[r2SCAN+rVV10] Sn2(SO4)F2·H2O (P21/c): energy of formation = -1.6 eV per atom
[LDA] RhMn3Te8 (R-3m) (remark: doubtful: it includes the strain energy of another functional's geometry): energy of formation = -0.1 eV per atom
[r2SCAN+U] Zn2NiTeO6 (C2/c, No. 15): electron density of states mass = 0.17 m_e, effective density of conduction states at 300 K = 1.8e+18 per cm³, distance to the next conduction band of its spin = 2.43 eV, distance to the conduction bottom of the other spin = 0.08 eV, hole mass = 4.8 m_e, hole density of states mass = 5.3 m_e
[r²SCAN] KGd(SO4)2 (P-1, No. 2): volume = 14 Å³ per atom
[r²SCAN] CrIrPt2 (P4/mmm, No. 123): states at Fermi level with spin-orbit coupling = 1.02 per eV per atom, cohesive energy with spin-orbit coupling = 5.28 eV/atom
[r²SCAN] YMg9Zn3 (C2/m, No. 12): permittivity at 633 nm (ε1) = -24, permittivity at 633 nm (ε2) = 25
[GGA-PBEsol] MnGaAl (P42/mmc, No. 131), neutral Ga vacancy defect (VGa), 24-atom supercell: density of states within about 0.4 eV of the Fermi level = 0.678 states/eV per atom, spin polarisation near the Fermi level = -9.04 %, net spin moment of the cell = 11.44 μB, largest spin moment on one atom = 1.687 μB
[r2SCAN shifted to the HSE06 gap] CuAl3As2Se2 (P-4m2, No. 115): refractive index at 589 nm (across c) = 2.90, refractive index at 589 nm (along c) = 2.92
[r2SCAN+rVV10] Nb2PtSe6 (C2/m, No. 12): computed layer band gap = 0.00 eV
[the Bethe-Salpeter equation for an X-ray absorption spectrum (on r2SCAN's bands)] InTa3O9 (P21/m, No. 11) (remark: at one of O's 6 sites): cross-section at the first peak of the O K edge by the Bethe-Salpeter equation = 1.98 Mb
[r2SCAN+rVV10] NaZnAsS3 (P21/m, No. 11): energy above hull = 103 meV/atom, cohesive energy = 3.22 eV/atom, density = 3.38 g/cm³
[r2SCAN+rVV10] Pb2TiO(SeO3)2ClF (P21, No. 4): net moment = 0.0 μB per atom